Calculated properties

1. C14H10O4N2 [P-1, #2]: r²SCAN+rVV10 energy above hull 247 meV/atom, cohesive energy 5.31 eV/atom, density 1.62 g/cm³
2. MnFeAs [P-62m, #189]: r²SCAN density 7.26 g/cm³, energy above competing phases 91 meV/atom, cohesive energy 3.79 eV/atom, states at Fermi level 0.40 per eV per atom
3. LaC [C2/m, #12]: r²SCAN+rVV10 field gradient Vzz (La) -11.0 ×10²¹ V/m², field gradient's asymmetry (La) 0.99, quadrupole coupling size (La) 55.0 MHz, highest NQR line (La) 10.5 MHz, field gradient Vzz (C) -4.13 ×10²¹ V/m², field gradient's asymmetry (C) 0.10
4. amorphous 49.4CaO-23.5Al2O3-27.2SiO2 (mol%): r²SCAN with HSE06's shift (remark: a learned potential made the glass) calculated Tauc gap 5.79 eV, refractive index at 633 nm 1.651
5. Zr2TiS3Se3 [R3, #146]: LDA (remark: doubtful: the gap is so narrow that the bands may be crossed or inverted) calculated band gap 0.14 eV
6. orthorhombic tridymite (SiO2) [C2221], +1% biaxial strain in the (100) plane: GGA-PBEsol lowest optical phonon at the zone centre (negative if imaginary) 29.04 cm⁻¹
7. film of TaC(100) [Fm-3m] on NbN(10-10) [P-6m2]: r²SCAN+rVV10 work of separation 1.60 J/m², shortest distance across 2.24 Å, contact potential -1.79 eV
8. Pd4In3 [R-3, #148], substitutional Al on the In site (AlIn), 1 in every 12 substituted: BEEF-vdW (remark: doubtful: it includes the strain energy of another functional's geometry) substitution energy -0.66 eV
9. La6IrO12 [R-3, #148]: r²SCAN formation energy -3.13 eV/atom
10. C11H12FIN4O3 [P1, #1], at 1 GPa: r²SCAN+rVV10 mean electron effective mass 1.69 m_e
11. C18H11BF2N2O2 [P21]: r²SCAN+rVV10 field gradient Vzz (B) -0.37 ×10²¹ V/m², field gradient's asymmetry (B) 0.98, quadrupole coupling size (B) 0.364 MHz, highest NQR line (B) 0.209 MHz
12. CuMg2InSe4 [Cm, #8], electron carriers: HSE06 + SOC Seebeck coefficient at 900 K (doping 1e+18 per cm³) -404 μV/K, Seebeck coefficient at 900 K (doping 1e+19 per cm³) -218 μV/K, Seebeck coefficient at 900 K (doping 1e+20 per cm³) -83 μV/K
13. ZrAl8C7 [R-3m, #166]: r²SCAN vibrational free energy (50 K) 85 meV/atom, vibrational free energy (100 K) 84 meV/atom, vibrational free energy (200 K) 80 meV/atom, vibrational free energy (298 K) 69 meV/atom, vibrational free energy (600 K) 4 meV/atom, vibrational free energy (1000 K) -135 meV/atom
14. PdAs [Pnma, #62]: r²SCAN states at the Fermi level per eV per atom of its element (Pd 4d) 0.30, states at the Fermi level per eV per atom of its element (As 4s) 0.080, states at the Fermi level per eV per atom of its element (As 4p) 0.47
15. CaRh3Sn6 [Cmcm, #63]: r²SCAN formation energy -0.48 eV/atom
16. InSiTe3 [P-31m]: r²SCAN+rVV10 shifted to the HSE06 gap refractive index at long wavelengths 3.32, electronic permittivity 11.0, refractive index at 589 nm 3.88, birefringence at long wavelengths 0.313, birefringence at 589 nm 1.108, onset of direct absorption at 1 per μm 1.59 eV
17. BaPb2BrF5 [P4/nmm], at 300 K: r²SCAN frequency below which heat is carried in 100 nm grains (50%) 39 cm-1, frequency below which heat is carried in 100 nm grains (90%) 174 cm-1
18. LiCaMnF6 [C2/c, #15]: r²SCAN+U calculated least direct gap 1.70 eV
19. ordered Ga0.75Al0.25N [Pm, #6], N antisite on the Ga site (NGa), Wyckoff 1b, (x, y, z) = (0.0, 0.5, 0.5): r²SCAN with HSE06 band edges (remark: further charges may be stable) emission width at 300 K (hole capture at charge 0) 0.54 eV
20. InSiAsO6 [P312]: an optimally tuned hybrid (PBE-based, with a spin-orbit correction) calculated excess of the least direct gap over the band gap, by the optimally tuned hybrid 0.20 eV
21. 4H-SiC [P63mc], P on C's site next to a vacancy of C: HSE transition level above valence band (+3/+2) 0.90 eV, transition level below conduction band (+3/+2) 2.24 eV, transition level above valence band (+2/+1) 0.98 eV, transition level below conduction band (+2/+1) 2.16 eV, transition level above valence band (+1/-1) 2.24 eV, transition level below conduction band (+1/-1) 0.90 eV
22. CsCeCr2O8 [C2/m]: r²SCAN+U energy above hull 50 meV/atom, density 3.46 g/cm³
23. Ag2AlSbS4 [P1, #1]: r²SCAN energy above hull 92 meV/atom, cohesive energy 3.46 eV/atom, density 4.48 g/cm³, formation energy with spin-orbit coupling -0.492 eV/atom
24. FeGaGe [Fddd, #70]: r²SCAN nearest neighbours (Fe–Ge) 2.45 Å, nearest neighbours (Fe–Ga) 2.56 Å